| crystal | symmetry | case | method | remark | result |
|---|---|---|---|---|---|
| monoclinic zirconium dioxide | P21/c | C_O-Al_Zr associate | r²SCAN | the host may rearrange around Al_Zr–C_O(+5); Al_Zr–C_O(+5) may not be converged | (5+/3+) defect level above the top of the valence band 1.43 eV |
| KCuZrS3 | Cmcm | N_S, crystallographic site 8f, atomic coordinates (0, 0.38, 0.55) | DD-RSH-CAM | further charges may be stable | (+/−) defect level above the top of the valence band 0.39 eV; (+/−) defect level below the bottom of the conduction band 1.51 eV |
| Na2BeSiO4 | P21/c | Si_i | r2SCAN with HSE06 band edges | - | (2+/0) defect level above the top of the valence band 4.25 eV; (2+/0) defect level below the bottom of the conduction band 2.28 eV; acceptor ionization energy (0/−) 5.03 eV; (0/−) defect level below the bottom of the conduction band 1.49 eV |
| AlF3 | Cmcm | O on F's site, site 4c at 0 0.03 0.25 | r2SCAN with HSE06 band edges | - | (+/0) defect level above the top of the valence band 1.77 eV; donor ionization energy (+/0) 8.48 eV; acceptor ionization energy (0/−) 5.11 eV; (0/−) defect level below the bottom of the conduction band 5.14 eV |
| carlfriesite (CaTe3O8) | - | V_O, crystallographic site 8f, atomic coordinates (0.1, 0.24, 0.12) | r2SCAN with HSE06 band edges | further charges may be stable; From another starting structure this defect rearranged the whole cell, so a lower form exists, its energies are upper limits, and its levels may be wrong | (2+/0) defect level above the top of the valence band 1.28 eV; (2+/0) defect level below the bottom of the conduction band 2.42 eV |
| CaB4S7 | Pmn21 | S_B, 4b (0.12, 0.67, 0.37) | r2SCAN with HSE06 band edges | further charges may be stable | (3+/2+) defect level above the top of the valence band 0.46 eV; (3+/2+) defect level below the bottom of the conduction band 3.32 eV; (2+/+) defect level above the top of the valence band 0.68 eV; (2+/+) defect level below the bottom of the conduction band 3.10 eV; (+/0) defect level above the top of the valence band 1.34 eV; donor ionization energy (+/0) 2.44 eV |
| LaY3O6 | C2 | N_O, 4c site (0.16, 0.41, 0.02) | r2SCAN with HSE06 band edges | further charges may be stable | (2+/0) defect level above the top of the valence band 1.66 eV; (2+/0) defect level below the bottom of the conduction band 3.54 eV; acceptor ionization energy (0/−) 2.30 eV; (0/−) defect level below the bottom of the conduction band 2.89 eV |
| MgZn2(AsO4)2 | P21/c | vanadium on the magnesium site | HSE | - | (2+/+) defect level above the top of the valence band 1.26 eV; (2+/+) defect level below the bottom of the conduction band 3.63 eV; (+/0) defect level above the top of the valence band 3.57 eV; donor ionization energy (+/0) 1.32 eV |
| AlV3O9 | C2/c | Si on V's site, site 4e at 0 0.49 0.25 | HSE | further charges may be stable | acceptor ionization energy (0/−) 1.42 eV; (0/−) defect level below the bottom of the conduction band 2.48 eV |
| chalcopyrite zinc silicon phosphide | I-42d | Li_Zn | r2SCAN with HSE06 band edges | - | acceptor ionization energy (0/−) 0.04 eV; (0/−) defect level below the bottom of the conduction band 1.94 eV |
| wurtz-kesterite Ag2CdSnS4 | - | Er_Cd | HSE | 4f levels left out | (+/0) defect level above the top of the valence band 1.56 eV; donor ionization energy (+/0) 0.02 eV |
| ferroelectric orthorhombic hafnia | - | Zr_Hf-La_Hf associate | PBE0 | the host may rearrange around La_Hf–Zr_Hf(+1) | (+/0) defect level above the top of the valence band 0.95 eV |
| Ca3Si8P14 | P21/c | Ge_P, site multiplicity 4, Wyckoff letter e, coordinates 0.42 0.68 0.72 | r2SCAN with HSE06 band edges | - | acceptor ionization energy (0/−) 0.04 eV; (0/−) defect level below the bottom of the conduction band 1.49 eV |